Simulation summary

r²SCAN predicts that Rb2CuCdF6 (space group P4/mmm) has an effective mass of conduction electrons within the a–b plane of 20 m₀ and a c-axis electron effective mass of 31 m₀.
HSE06 gives Cl5 Cs3 I2 Sr2 (space group I4/mmm, No. 139) a calculated Eg^dir of 5.26 eV, a calculated band gap in the presence of spin-orbit coupling of 4.94 eV and a calculated direct band gap with SOC of 4.94 eV.
r2SCAN+rVV10 predicts that CsHoS2 (space group P63/mmc) has an energy separation ΔE to the next valence band of 0.00 eV.
r2SCAN+rVV10 gives KAsSe2 (space group Cc) (remark: without LO-TO splitting) a highest-frequency Γ mode without LO–TO splitting of 292 cm^-1.
r²SCAN gives Ga2 Mg3 Rh1 Y3 (space group P-62m, No. 189) an elastic stiffness constant C11 of 113 GPa, an elastic stiffness constant C12 of 39.3 GPa, an elastic stiffness constant C13 of 55.7 GPa, an elastic stiffness constant C33 of 98.2 GPa and an elastic stiffness constant C44 of 54.3 GPa.
r²SCAN gives Li2 Pu1 Sb1 Se4 (space group P2/m, No. 10) an effective mass mn* for electrons 3° away from [101] of 6.1 m₀, an effective mass of electrons along the crystallographic b axis of 13 m₀ and an effective mass mn* for electrons 5° away from [10−1] of 36 m₀.
r2SCAN+rVV10 gives Br3 In1 Li2 (space group P-4m2, No. 115) a formation energy relative to the convex hull of 44 meV per atom, a cohesive energy per atom of 3.08 eV atom⁻¹ and a mass density of 3.85 g/cm3.
HSE06 predicts that Pt3 S1 Se3 Te2 (space group Cm, No. 8) has a DOS near EF (about ±0.2 eV) of 0.199 states/eV per atom.
r2SCAN+rVV10 shifted to the HSE06 gap gives ordered SrI0.5Cl1.5 (space group Amm2, No. 38) a long-wavelength index of refraction of 1.69, an ε_inf of 2.87, a n(589 nm) of 1.72, a birefringence in the long-wavelength limit of 0.047, a double refraction for 589 nm light of 0.052 and an Abbe value of 35.
r2SCAN+U gives Ca2 Cu1 F6 (space group P42/mnm, No. 136) a net spin moment of 0.11 Bohr magnetons per atom.
r²SCAN gives Ba1 F6 Ir1 (space group R-3m, No. 166) an a of 7.494 angstrom, a cell length c of 7.251 angstrom, a mass density of 6.265 g/cm3, an average nearest-neighbour interatomic distance of 2.049 angstrom, a shortest bond length from Ba to its first coordination sphere of 2.793 angstrom and a longest Ba bond length in the first coordination shell of 2.876 angstrom.
r2SCAN + SOC predicts that Ag1 H2 K1 (space group I-42d, No. 122) has a valence-band spin-splitting energy of 0.00 meV, a linear-in-k valence-band spin-splitting parameter of 0.07 eV Å and a conduction-band spin splitting of 41 meV.
r2SCAN+U with independent particles and r2SCAN+U's gap, where absorption reaches 1 per μm gives Cu1 Gd2 O4 (space group I4/mmm, No. 139) (remark: by direct transitions alone, 0.88 eV above the indirect gap) a photon energy at which the absorption coefficient reaches 1 μm⁻¹ of 1.84 eV.
r²SCAN predicts that BiInMoO6 (space group P-31c) has an average Bader charge of Bi of 2.10 e, an average Bader charge of In of 2.01 e, an average Bader charge of Mo of 2.87 e and an average Bader charge of O of -1.16 e.
r²SCAN gives Cd1 O4 Pd3 (space group Pm-3n, No. 223) a volume-normalised absorption cross-section of a small spherical particle in water over 400–700 nm of 17 μm²/μm³ and a volume-normalised absorption cross-section of a small spherical particle in water over 700–1350 nm of 4.6 μm²/μm³.
r2SCAN+U predicts that Co1 F6 Ge1 (space group R-3, No. 148) has a conduction-band density-of-states effective mass of 33 m₀, a Nc at 300 K of 4.7e+21 cm^-3, an energy separation to the next conduction band of the same spin of 0.28 eV, a hole effective mass of 42 m₀, a hole DOS mass mdh of 32 m₀ and an effective DOS Nv (T = 300 K) of 4.5e+21 cm^-3.
r2SCAN+rVV10 predicts that Ni_Cu in infinite-layer SrCuO2 (space group P4/mmm, No. 123) (1 in 8) (remark: doubtful: the run may have ended in a false, metastable or unconverged electronic or spin state) has a DOS near EF (about ±0.4 eV) of 0.217 states/eV per atom, a near-EF spin polarization of -28.17 % and a net μ_spin per cell of 1.859 Bohr magnetons.
PBEsol+DMFT gives YTiRu2 (space group P4/mmm) a maximum long-time d-shell magnetic moment in the paramagnetic phase of 0.027 Bohr magnetons, a largest unscreened (instantaneous) d-shell local moment of 1.544 Bohr magnetons and a mass enhancement m*/m of 1.103.
PBEsol predicts that neutral V_O (4-fold site) in Mg1 O6 Rh1 Sr2 (space group I4/m, No. 87) (30-atom cell, from the pure elements) (remark: not the ground state) has a defect formation enthalpy ΔHf of 1.49 eV.
LDA predicts that Al2 Ca1 Ga4 (space group I4/mmm, No. 139) (on the lattice of CaMg2Ga4) has a DOS near EF (about ±0.2 eV) of 0.464 states/eV per atom.
PET-OMat-S (machine-learned potential) gives Ag1 Al1 Ba1 Mg2 (space group I4mm, No. 107) a minimum optical phonon frequency ω_min at the Γ point (imaginary modes negative) of 72.36 cm^-1.
PBEsol+DMFT gives Co5 Si1 (space group P2/m, No. 10) a maximum long-time d-shell magnetic moment in the paramagnetic phase of 0.579 Bohr magnetons, a largest unscreened (instantaneous) d-shell local moment of 1.542 Bohr magnetons and a mass enhancement m*/m of 1.970.
r²SCAN predicts that Ir1 O6 Pt1 Zn1 (space group P-31c, No. 163) (at 300 K) has a force from third-order IFCs as % of that from second-order IFCs at classical thermal displacements of 14, a four-phonon share of heat-carrying phonon scattering in per cent of 9 and a coherence contribution to lattice thermal conductivity in percent of 5.
vdW-DF2 gives Au_Cu in Cu1 Ga2 Pd3 (space group P4/mmm, No. 123) (1 in 4) (remark: doubtful: it includes the strain energy of another functional's geometry) a ΔE_sub of 0.21 eV.
r2SCAN+rVV10 predicts that C15 LuIr2 (100) grown on β-W (100) has a separation work of 6.03 J/m2, a minimum atom–atom distance between film and substrate of 2.55 angstrom and a Φ(LuIr2) − Φ(W) of 0.553 eV.
MACE-MPA-0 (machine-learned potential) predicts that Fe4 V3 (space group I4/mmm, No. 139) has a bulk modulus B of 173 GPa.
r2SCAN+rVV10 gives the (11-1) facet of C4H6DyFO6 (space group C2/m, No. 12) (terminated by a half layer of H4O2, with H beneath) a Δz of surface O (positive away from the slab center) of -0.11 angstrom.
r2SCAN+rVV10 gives Ca5Sb2Te2 (space group Cmce) a conduction-band density-of-states effective mass of 2.1 m₀, a Nc at 300 K of 7.6e+19 cm^-3, an energy difference between the first and second conduction bands of 0.02 eV, a hole effective mass of 0.36 m₀, a hole DOS mass mdh of 0.44 m₀ and an effective DOS Nv (T = 300 K) of 7.3e+18 cm^-3.
r²SCAN predicts that Ga1 Mg2 O6 V1 (space group R3, No. 146) has a bulk modulus (K) of 94.7 GPa.
r2SCAN+rVV10 with HSE06 band edges gives a cubic SnTe (110)/tetragonal CuInS2 (110) junction a hole barrier from SnTe into CuInS2 of 0.942 eV and an electron barrier from CuInS2 into SnTe of 0.00777 eV.
PET-OMat-S (machine-learned potential) gives Cs1 In1 Nb1 Te4 Tl1 (space group I222, No. 23) an E_form of -0.48 eV atom⁻¹.
PET-MAD-S 1.6 (machine-learned potential) gives Al1 B2 N2 Sb1 (space group P3m1, No. 156) (remark: without LO-TO splitting) a highest-frequency Γ mode without LO–TO splitting of 946 cm^-1.